r2SCAN predicts that the Lu-Ti-Ni-Pd compound LuTi2Ni4Pd5 (#123) has a formation energy of -0.55 eV/atom.
r2SCAN predicts that a neutral N vacancy (V_N) in ordered Sc0.125Ga0.875N (#8) (4b lattice site, (x, y, z) = (0.03, 0.26, 0.18), N-rich chemical potential limit) has a ΔE_f without atomic relaxation of 3.85 eV and a change in net magnetic moment of 1 Bohr magnetons.
r2SCAN gives manganese nickel arsenide (MnNiAs) (#189) a largest spin magnetic moment in an atom-centered sphere of 3.79 Bohr magnetons.
MACE-MPA-0 (machine-learned potential) gives LaPtAsO (#129) an elastic modulus C44 of 33.15 GPa, a Hill-averaged Poisson ratio of 0.345, an aggregate compressional wave velocity V_P of 3.621 km/s, a polycrystalline transverse sound velocity of 1.763 km/s and a Debye temperature (elastic) of 224.3 K.
r2SCAN gives hafnium zirconium niobium nitride (Hf3Zr3NbN8) (#166) a CIELAB lightness of 78, a CIELAB a* of 23, a CIELAB b* (+ yellow, − blue) of 46 and a C*_ab of 52.
r²SCAN+rVV10 gives C4H12N2O8P2Zn2 (#2) a single-crystal elastic constant C11 of 68.8 GPa, a single-crystal elastic constant C12 of 21.8 GPa, a single-crystal elastic constant C13 of 27.9 GPa, a single-crystal elastic constant C22 of 55.5 GPa, a single-crystal elastic constant C23 of 27.0 GPa and a single-crystal elastic constant C33 of 80.2 GPa.
r2SCAN predicts that Rh2Pt5 (C2/m) has a Rh-site μ_spin magnitude (incl. SOC) of 0.88 Bohr magnetons, a Pt-site μ_spin magnitude (incl. SOC) of 0.33 Bohr magnetons and a total spin magnetic moment with spin-orbit coupling of 3.30 μB per formula unit.
r2SCAN predicts that CaGeS2 (#31) has an electron effective mass along [001] of 0.22 m_e, an electron effective mass m_e* along the a direction of 0.44 m_e and an electron mass parallel to the b-axis of 31 m_e.
r2SCAN gives CaLaB5O10 (#14) a mean atoms-in-molecules (AIM) basin volume for Ca of 11.4 Å3, a mean atoms-in-molecules (AIM) basin volume for La of 17.9 Å3, a mean atoms-in-molecules (AIM) basin volume for B of 1.3 Å3 and a mean atoms-in-molecules (AIM) basin volume for O of 13.3 Å3.
HSE06 + SOC gives Bi4GeSe7 (#164) a thermopower S (undoped, T = 300 K) of -119 μV K⁻¹.
r²SCAN+rVV10 gives barium tungsten nitride (Ba5WN5) (#12) an average volume per atom of 25.9 A^3/atom.
r2SCAN gives calcium lanthanum zinc silicide (CaLaZn2Si2) (#164) a single-crystal elastic constant C11 of 168 GPa, a single-crystal elastic constant C12 of 32.8 GPa, a single-crystal elastic constant C13 of 34.7 GPa, a single-crystal elastic constant C33 of 93.9 GPa, a single-crystal elastic constant C44 of 43.5 GPa and a single-crystal elastic constant C14 of -2.9 GPa.
r2SCAN predicts that Zr4ZnIn (C2/m) has a zz component of the Zn electric-field-gradient tensor in its principal axis system of 6.25 ×10²¹ V/m², an asymmetry parameter η of the Zn EFG tensor of 0.40, a magnitude of e²qQ/h at the Zn site of 18.4 MHz, a highest nuclear quadrupole resonance frequency of zinc of 5.37 MHz, a zz component of the In electric-field-gradient tensor in its principal axis system of 7.17 ×10²¹ V/m² and an asymmetry parameter η of the In EFG tensor of 0.47.
r²SCAN+U predicts that Fe2NbV3(PO4)6 (#1) has a single-crystal elastic constant C24 of -3.8 GPa, a single-crystal elastic constant C25 of -3.5 GPa, a single-crystal elastic constant C26 of -18.8 GPa, a single-crystal elastic constant C34 of -8.4 GPa, a single-crystal elastic constant C35 of -13.8 GPa and a single-crystal elastic constant C36 of -6.9 GPa.
r²SCAN+rVV10 predicts that Gd3BiO4I4 (Amm2) has an average volume per atom of 24.2 A^3/atom.
r²SCAN+rVV10 with HSE06 band edges gives RbDyO2(0001) grown on InP(110) (remark: 4f levels left out) a valence band step from the substrate to the film of 1.05 eV and a conduction band step from the substrate to the film of 4.70 eV.
r²SCAN+rVV10 gives calcium aluminum selenide (CaAl2Se4) (#66) (temp. 600 K) an a-axis phonon thermal conductivity κ_ph of 2.0 W/m-K, a κ_lat (b axis) of 0.80 W/m-K and a lattice thermal conductivity along the c axis of 0.83 W/m-K.
r2SCAN predicts that interstitial Cu in amorphous HfAl2O5 (mean over sites, Fermi level at the valence band's top, against fcc Cu) (remark: the same calculation in HSE06 failed its lab check; a learned potential made the glass) has an E_form for charge state +3 of -1.74 eV, an E_form for charge state +2 of -2.19 eV, an E_form for charge state +1 of -0.83 eV, an E_form for charge state 0 of 3.28 eV and an E_form for charge state -1 of 6.79 eV.
r²SCAN with HSE06 band edges gives a N-for-O substitution (N_O) in NiAs-type barium oxide (at the allowed chemical potentials that minimize its formation energy) a defect formation energy with E_F halfway between the VBM and CBM of 1.34 eV.
r²SCAN+rVV10 gives BiSb2 (P-3m1) a Fermi-level density of states of 0.089 per eV per atom.
r²SCAN+rVV10 predicts that LaGaO3(110)/rhombohedral LaAlO3(0001), coincidence cell 3 has a work of separation W_sep of 3.93 J m-2, a minimum distance across the interface d_min of 1.87 Å and an interface dipole of -0.230 eV.
r²SCAN+U+rVV10 predicts that ordered Cs1.5K0.5CoBr4 (#164) has a splitting between the top valence band and the next same-spin band of 0.00 eV.
PBEsol gives rubidium copper silver selenide (RbCuAg2Se2) (#12) a minimum optical phonon frequency ω_min at the Γ point (imaginary modes negative) of 48.40 cm^-1, a mean electronic dielectric constant ε_∞ of 5.700 and a long-wavelength index of refraction (isotropic average) of 2.387.
r²SCAN+rVV10 gives yttrium gallium telluride (Y5GaTe5) (#12) a calculated VBM–CBM gap of 0.00 eV.